| Compound | Symmetry | Theory | Remark | Result |
|---|---|---|---|---|
| MgSn5O6 | P4mm | vdW-DF-C09 | - | cell volume V (12 atoms) 207.9 Å³ |
| LiPdRhZn | F-43m | GGA-PBEsol | - | conventional cell volume (Z = 4) 206.2 Å³ |
| Cd3SeTe2 | I-4m2 | bond-order (force field) | - | cell volume (12 atoms) 380.7 Å³ |
| FeO3Tc | Pnma | r2SCAN+U | - | cell volume V 211.0 Å³; number of formula units Z 4 |
| Co3Pt2Si10 | I4/mmm | GGA-PBEsol | - | cell volume (Z = 2) 412.3 Å³ |
| Al2Co3Mo | P4/mmm | EAM (force field) | doubtful: it relaxed to a cell whose proportions differ from the given one's by over 8% | cell volume V 82.92 Å³; number of formula units Z 1 |
| WPtS4 | P2/m | r2SCAN+rVV10 | - | volume of the conventional unit cell (6 atoms) 114.9 Å³ |
| PdSe6Ta2 | C2/m | r2SCAN+D3(BJ) | - | unit-cell volume (Z = 2) 399.2 Å³; volume per atom 22.18 Å³ |
| Cu2GaInSe4 | I-42m | N12 | - | unit cell volume 366.9 Å³; number of atoms in the cell 16 |
| C5SiSn6 | Cm | PET-OMAD-S (machine-learned potential) | - | unit cell volume 435.6 Å³; number of atoms in the cell 24; volume per atom 18.15 Å³ |
| Co2K14O9 | P-3 | PBE+U | - | volume of the unit cell 525.2 Å³; number of atoms in the cell 25 |
| NbVO5 | Pnma | GGA-PBEsol | - | unit cell volume (28 atoms) 461.0 Å³; volume per atom 16.46 Å³ |